{"formula": "Fe₂GaNi₃", "sg": "P-3m1, no. 164", "xc": "r²SCAN + SOC", "μ₀M_spin [T]": 1.25}
{"formula": "Fe₅O₈", "sg": "C2/m, no. 12", "xc": "r²SCAN + SOC", "μ₀M_spin [T]": 0.33}
{"formula": "CrCoAs", "sg": "Pnma", "xc": "r²SCAN + SOC", "μ₀M_spin [T]": 0.29}
{"formula": "Co₂FeSb₂Sc", "sg": "Pmn2₁, no. 31", "xc": "r²SCAN + SOC", "μ₀M_spin [T]": 0.34}
{"formula": "CdMn₂O₆Ti", "sg": "R3, no. 146", "xc": "r²SCAN + SOC", "μ₀M_spin [T]": 0.85}
{"formula": "AlCo₄Fe₃", "sg": "P4/mmm, no. 123", "xc": "r²SCAN + SOC", "μ₀M_spin [T]": 1.90}
{"formula": "eta-carbide CCo₂W₄", "xc": "r²SCAN + SOC", "μ₀M_spin [T]": 0.24}
{"formula": "Co₂In₂Ir₂MnTi", "sg": "P-4m2, no. 115", "xc": "r²SCAN + SOC", "μ₀M_spin [T]": 0.54}
{"formula": "V5CrFe2", "sg": "I4/mmm", "xc": "r²SCAN + SOC", "μ₀M_spin [T]": 0.15}
{"formula": "Ta4Co4Ir5", "sg": "I4/m", "xc": "r²SCAN + SOC", "μ₀M_spin [T]": 0.39}
{"formula": "KGeVTe3", "sg": "P21/m", "xc": "r²SCAN + SOC", "μ₀M_spin [T]": 0.13}
{"formula": "CrF₆Fe", "sg": "R-3, no. 148", "xc": "r²SCAN + SOC", "μ₀M_spin [T]": 0.24}
{"formula": "BeLa₃S₇V", "sg": "P6₃, no. 173", "xc": "r²SCAN + SOC", "μ₀M_spin [T]": 0.09}
{"formula": "CoFe₃", "sg": "Cmcm, no. 63", "experimental value": "CoFe3 (phase not stated): saturation magnetisation 2.504 T (298 K)", "xc": "r²SCAN + SOC", "μ₀M_spin [T]": 2.48}
{"formula": "Ni₁₄PSi", "sg": "P4/mmm, no. 123", "xc": "r²SCAN + SOC", "μ₀M_spin [T]": 0.51}
{"formula": "Co₇Fe", "sg": "R-3m, no. 166", "xc": "r²SCAN + SOC", "μ₀M_spin [T]": 2.14}